First-principles data

| compound | symmetry | system | method | remark | result | measured |
|---|---|---|---|---|---|---|
| orthorhombic PdSc₄Te | Pnma | - | r2SCAN | - | formation energy relative to the convex hull 18 meV/atom; cohesive energy 4.52 eV per atom; density of states at the Fermi level 0.76 per eV per atom; bare Sommerfeld coefficient 10.80 mJ/(mol K²); mass density 5.23 g/cm3; E_form (SOC) -0.771 eV per atom | - |
| monoclinic Sn₇Pd₄La₃ | C2/m | - | r2SCAN | - | formation energy relative to the convex hull 31 meV/atom; cohesive energy 4.42 eV per atom; density of states at the Fermi level 0.49 per eV per atom; bare Sommerfeld coefficient 16.2 mJ/(mol K²); mass density 8.38 g/cm3; E_form (SOC) -0.778 eV per atom | - |
| cubic SnMnPd₂ | Fm3̄m | - | r2SCAN | - | formation energy relative to the convex hull 0.0 meV/atom; cohesive energy 4.20 eV per atom; density of states at the Fermi level 0.38 per eV per atom; bare Sommerfeld coefficient 3.56 mJ/(mol K²); mass density 9.84 g/cm3; E_form (SOC) -0.523 eV per atom | - |
| orthorhombic ZnCo₃Y₃ | Cmcm | - | r2SCAN | - | formation energy relative to the convex hull 37 meV/atom; cohesive energy 4.17 eV per atom; density of states at the Fermi level 0.56 per eV per atom; bare Sommerfeld coefficient 9.17 mJ/(mol K²); mass density 6.31 g/cm3 | - |
| VPtGa | I4mm | - | PBEsol+DMFT | - | electronic specific-heat coefficient γ 8.031 mJ/(mol K²) | - |
| hexagonal SnIn₂Pd₆Sb | P6̄m2 | fixed Ni₆In₂SnSb cell | PBEsol+DMFT | - | electronic specific-heat coefficient γ 8.45 mJ/(mol K²) | - |
| trigonal LaSr₂Sb₂ | P3̄m1 | - | r²SCAN+rVV10 | - | formation energy relative to the convex hull 161 meV/atom; cohesive energy 3.87 eV per atom; density of states at the Fermi level 0.44 per eV per atom; bare Sommerfeld coefficient 5.25 mJ/(mol K²); mass density 4.96 g/cm3; E_form (SOC) -1.126 eV per atom | - |
| hexagonal Al₃CuLiNiZr₃ | P6̄2c | - | PBEsol+DMFT | - | electronic specific-heat coefficient γ 11.151 mJ/(mol K²) | - |
| monoclinic Bi₂NbZr₈ | C2/m | - | r2SCAN | - | formation energy relative to the convex hull 84 meV/atom; cohesive energy 5.29 eV per atom; density of states at the Fermi level 0.83 per eV per atom; bare Sommerfeld coefficient 21.6 mJ/(mol K²); mass density 8.18 g/cm3; E_form (SOC) -0.131 eV per atom | - |
| monoclinic cobalt(III) selenide (Co2Se3) | P2₁/m | under uniaxial strain of -0.5% in the [001] direction | PBEsol+DMFT | - | electronic specific-heat coefficient γ 8.550 mJ/(mol K²) | - |
| α-Cu₂BaSe₂ | - | - | r²SCAN, harmonic, at constant volume | - | harmonic vibrational heat capacity at 298 K calculated with r2SCAN 121.0 J/(mol K) | - |
| amorphous Fe62Co26Zr12 | - | - | r2SCAN | a learned potential made the glass; some cells are partly ordered | phonon entropy Sph (T = 300 K) 3.69 k_B per atom; zero-point energy 34.8 meV/atom | - |
| orthorhombic ZrSe | Pnma | - | r2SCAN | - | formation energy relative to the convex hull 82 meV/atom; cohesive energy 5.58 eV per atom; density of states at the Fermi level 0.31 per eV per atom; bare Sommerfeld coefficient 1.46 mJ/(mol K²); mass density 6.88 g/cm3 | - |
| TaCuAl2 | P4/mmm | - | PET-OMAD-S (machine-learned potential) | - | minimum optical phonon frequency ω_min at the Γ point (imaginary modes negative) 106.3 cm-1; average linear thermal expansion coefficient at 300 K 14.16 10⁻⁶/K; macroscopic Grüneisen parameter at 300 K 2.376; Cp at 300 K 93.32 J/(mol K); S(298.15 K) 117.12 J/(mol K) | - |
| β-strontium bromide (SrBr2) | Fm3̄m | - | r2SCAN | - | average linear thermal expansion coefficient at 300 K 24.56 10⁻⁶/K; macroscopic Grüneisen parameter at 300 K 1.904; Cp at 300 K 76.56 J/(mol K); S(298.15 K) 140.52 J/(mol K) | SrBr2 (P4/n): heat capacity 76.9 J/(mol K) (298.15 K), standard entropy 141.4 J/(mol K) (298.15 K) |
| monoclinic TiRhCa₂O₆ | P2₁/c | - | r2SCAN | - | CV,m at 50 K 19 J/(mol K); CV,m at 100 K 75 J/(mol K); CV,m at 200 K 159 J/(mol K); CV,m at 298 K 198 J/(mol K); CV,m at 600 K 234 J/(mol K); CV,m at 1000 K 244 J/(mol K) | - |